Computed values

| crystal | symmetry | system | method | photon energy at which the absorption coefficient reaches 10 μm⁻¹ [eV] | reflectance R at λ = 589 nm [%] | refractive index n (λ = 589 nm) | 589 nm extinction coefficient | refractive index n (λ = 193 nm) | 193 nm extinction coefficient |
|---|---|---|---|---|---|---|---|---|---|
| HfSn4S4Se6 | P3m1 | +2% biaxial strain in the (0001) plane | HSE06+D3(BJ) | 2.393 | 29.90 | 3.398 | 0.216 | 2.441 | 2.278 |